Computed values

Ag4 Sc1 Y1 in No. 65 / DFT (r2SCAN) / permittivity at 633 nm (ε1): 2.9 / permittivity at 633 nm (ε2): 20
Cu1 O1 Zr3 in No. 63 / DFT (r2SCAN) / superconducting temperature at other mu star (0.10): 5.8 K / superconducting temperature at other mu star (0.16): 3.2 K
ScZrW4 in F-43m / DFT (r2SCAN) / mean Bader charge (Sc): 1.58 e / mean Bader charge (Zr): 1.47 e / mean Bader charge (W): -0.76 e
Br6 Gd1 Sc1 in No. 5, at 300 kelvin / r2SCAN+rVV10 / frequency below which heat is carried in 100 nm grains (50%): 25 cm-1 / frequency below which heat is carried in 100 nm grains (90%): 79 cm-1